YPt2Sn in P6_3/mmc by r²SCAN => E_f -1.08 eV per atom
Pb2EuSbO6 in R-3 by r²SCAN => net magnetic moment μ 0.60 Bohr magnetons per atom
B19 MoPt by GGA-PBE => E_f -0.33 eV per atom
CoTa4Te4 in Pbam by r2SCAN+rVV10 => net magnetic moment μ 0.00 Bohr magnetons per atom
CsCl-type RhIn, -3% biaxial strain in the (001) plane, other dimensions held by BEEF-vdW => softest optical mode frequency at q = 0 (negative if unstable) 188.2 cm⁻¹
amorphous SiO2/largely crystalline HfO2 with a layer of Dy-Gd oxide containing 50% Dy and 50% Gd by r²SCAN (remark: a learned potential made the glass) => threshold voltage shift ΔV_th -0.397 V, thickness gain 2.571 angstrom, formation energy E_f per cation (crystalline oxide reference) -0.126 eV
La2CoSnO6 in C2/m by r2SCAN+U => atomic volume 13.1 A^3/atom
Ag3PTe4 in Pmn2_1, electrons by HSE06 + SOC => Seebeck coefficient at 300 K and a carrier concentration of 1e+18 cm⁻³ -295 μV/K, Seebeck coefficient at 300 K and a carrier concentration of 1e+19 cm⁻³ -179 μV/K, Seebeck coefficient at 300 K and a carrier concentration of 1e+20 cm⁻³ -107 μV/K, Seebeck coefficient at 300 K and a carrier concentration of 1e+21 cm⁻³ -38 μV/K
amorphous Si–N–O (36.4 at.% Si, 18.2 at.% N and 45.5 at.% O), Cu_Si, mean over sites by HSE (remark: this method missed its lab check in oxides; a learned potential made the glass; HSE06 spreads holes too much in silica) => ε_vert(-1→-2) − E_VBM 3.63 eV, vertical charge transition level below the CBM, charge -1 to -2 1.85 eV, ε_vert(-2→-1) − E_VBM 1.47 eV, vertical charge transition level below the CBM, charge -2 to -1 3.95 eV
HgZnAsBr in Pna2_1, wavelength: 355, thickness: 2000, diameter: 80, bias: 5, gap: HSE06, bands: semilocal by a photodiode's simulation (drift-diffusion, with HSE06's gap and AMSET on r2SCAN's bands) => PD bandwidth 3.67 GHz, photodiode quantum efficiency (QE) at 355 nm 100 %, bandwidth-efficiency product (BEP) 3.67 GHz, photocurrent density at saturation 241.0 A/cm²
La3BiO4Cl4 in Amm2 by r2SCAN shifted to the HSE06 gap => index of refraction along a at a wavelength of 589 nm 2.12, b-axis refractive index at 589 nm 2.12, n_c(589 nm) 2.06
CdZnO2 in P-4m2 by GGA-PBEsol => atomic volume 13.9 A^3/atom
InAsS3 in Pnma, Fe on As's site by r2SCAN+rVV10 with HSE06 band edges => zero-phonon line for electron capture in charge state +1 1.03 eV, reorganization energy for electron capture by the q = +1 defect 0.56 eV, mean phonon energy E_ph for capture of an electron by the +1 charge state 32 meV, classical barrier for electron capture by multiphonon emission at a center of charge +1 0.10 eV, photoluminescence peak energy for radiative recombination of a conduction-band electron with the defect in charge state +1 0.47 eV, full width at half maximum of the emission band at 300 K for electron capture at charge +1 0.42 eV
Co2CrGa in P4/mmm by r²SCAN => local magnetic moment on Co 1.01 μB, local magnetic moment on Cr 1.58 μB, local magnetic moment on Ga -0.05 μB
Ba2B4Se13 in P21/c, N on Se's site, site 4e at 0.09 0.12 0.49, in the growth that favours it most by r2SCAN with HSE06 band edges => formation energy with the Fermi level at midgap 2.83 eV
Li6Gd2UN6 in P-31m by r²SCAN => electron density-of-states effective mass 5.1 m0, N_C (300 K) 2.9e+20 cm^-3, CB1–CB2 separation within the CBM spin channel 0.06 eV, m_h 1.3 m0, hole density-of-states effective mass 1.3 m0, valence band effective density of states N_v at 300 K 3.8e+19 cm^-3
KTlSc2S4 in P-6m2 by r2SCAN shifted to the HSE06 gap => static index of refraction (electronic only) 2.48, electronic contribution to the dielectric constant 6.16, n at 589 nm 2.65, double refraction at long wavelengths 0.012, birefringence at 589 nm 0.023, absorption threshold for vertical transitions at α = 1 μm⁻¹ 3.39 eV
BiRuO4 in C2/c, at 600 K by r²SCAN => κ_L 2.7 W/(m·K), phonon thermal conductivity of the isotopically pure crystal 2.7 W/(m·K), κ_lat (grain size 100 nm) 2.3 W/(m·K), lattice thermal diffusivity (D_lat) 0.88 mm²/s, constant-volume volumetric heat capacity ρc_v 3.12 MJ/(m³ K), heat-capacity-weighted anharmonic phonon linewidth as a percentage of frequency 4.9
amorphous Y51Zr29Lu12Ti8 oxide by r2SCAN+rVV10 (remark: a learned potential made the glass) => density ρ 5.69 g cm⁻³
Nb2RuB2 in P4/mbm by r²SCAN => interband contribution to ε_2 at 0.5 eV 70, interband contribution to ε_2 at 0.75 eV 68, interband contribution to ε_2 at 1 eV 37, interband contribution to ε_2 at 1.25 eV 34, interband contribution to ε_2 at 1.5 eV 31, interband contribution to ε_2 at 2 eV 23
In2Al6AsPSb6 in Cm by HSE => atomic volume 28.6 A^3/atom
Na2CrTiSe4 in P2/m by r²SCAN => E_f -1.24 eV per atom
Cs2MgSnCl6 in Fm-3m by vdW-DF-cx => theoretical minimum direct band gap 3.381 eV
Ge7Si9 in Pm, Ge vacancy, site 1a at 0.63 0 0.63, in the growth that favours it most by r2SCAN with HSE06 band edges => defect formation energy at the valence band maximum (q = 0) 3.69 eV, defect formation energy at the valence band maximum (q = -1) 3.80 eV, defect formation energy at the valence band maximum (q = -2) 4.61 eV, defect formation energy at the valence band maximum (q = -3) 5.67 eV, defect formation energy at the valence band maximum (q = -4) 7.26 eV
ErCrB4 in Pbam by r²SCAN => g(E_F) 0.036 per eV per atom
Ag2GeS3 in Imm2 by r²SCAN => electric field gradient (EFG) V_zz at silver nuclei -4.00 ×10²¹ V/m², electric field gradient asymmetry η at the silver nucleus 0.12, electric field gradient (EFG) V_zz at germanium nuclei -10.7 ×10²¹ V/m², electric field gradient asymmetry η at the germanium nucleus 0.36, absolute value of the nuclear quadrupole coupling constant of germanium 50.6 MHz, highest Ge NQR frequency 8.34 MHz
TaW2MnB4 in Pmm2 by r²SCAN => interband contribution to ε_2 at 3 eV 15, interband contribution to ε_2 at 5 eV 13
LaPdPtSb2 in P4/nmm by r²SCAN => R at λ = 450 nm 46 %, R at λ = 550 nm 52 %, R at λ = 633 nm 48 %, R at λ = 650 nm 47 %
BAl2PAs2 in Immm by HSE => mean density of states in a window of roughly ±0.2 eV centred on E_F 0.293 states/eV per atom
VMoO2 in Pc by r2SCAN+U (remark: without LO-TO splitting) => highest optical phonon frequency at Γ 651 cm⁻¹
Ca2LuWO6 in C2/m by r2SCAN+U => energy above the hull (EAH) 61 meV atom⁻¹, density ρ 6.89 g cm⁻³
Na3MnBr6 in C2/c by r2SCAN+U+rVV10 => electron density-of-states effective mass 3.0 m0, N_C (300 K) 1.3e+20 cm^-3, CB1–CB2 separation within the CBM spin channel 0.04 eV, spin splitting between the conduction band edges 3.17 eV, m_h 4.1 m0, hole density-of-states effective mass 3.3 m0